Simulation summary

formula, symmetry, theory, energy width ΔE of the hyperbolic window [eV], ⟨ε2^inter⟩ (800–2500 nm)
Ni6Zn5In, Immm, r2SCAN, 0.00, 23
Ca5Pt3, I4/mcm, r2SCAN, 0.00, 30
RuCu2Al3, P4/mmm, r2SCAN, 0.00, 27
TiTaZn, Cmme, r2SCAN, 0.00, 46
CaPd3Au2, P6/mmm, r2SCAN, 0.00, 28
Sr2CuAu4Sn3, P-4m2, r2SCAN, 0.00, 25
LaPd5As2, Immm, r2SCAN, 0.00, 31
SrCaMgZn, P4mm, r2SCAN, 0.00, 23